{"formula": "LiHS", "sg": "Ama2", "xc": "DFT-r2SCAN", "unit cell volume [Å³]": 188.6, "number of formula units Z": 4, "volume per atom [Å³]": 15.72}
{"formula": "Zr5AgHg2", "sg": "P42/mcm", "xc": "DFT-r2SCAN", "unit cell volume (Z = 2) [Å³]": 337.9}
{"formula": "Hf3Co8Ga", "sg": "R3m", "xc": "DFT-r2SCAN", "unit cell volume (hexagonal axes, 36 atoms) [Å³]": 476.6}
{"formula": "L21 MnPd2In", "xc": "DFT-r2SCAN", "unit cell volume (Z = 4) [Å³]": 259.2}
{"formula": "ZnSn3O4", "sg": "P4mm", "xc": "DFT (LDA)", "unit cell volume [Å³]": 132.2, "number of formula units Z": 1}
{"formula": "fcc Rh", "xc": "HISS", "unit cell volume [Å³]": 53.54, "number of atoms in the cell": 4}
{"formula": "SrPd9P3Te2", "sg": "P63/mmc", "xc": "DFT-r2SCAN", "unit cell volume [Å³]": 566.1, "number of atoms in the cell": 30}
{"formula": "ScAl3BN5", "sg": "Cm", "xc": "DFT-HSE06", "unit cell volume [Å³]": 201.7, "number of formula units Z": 2}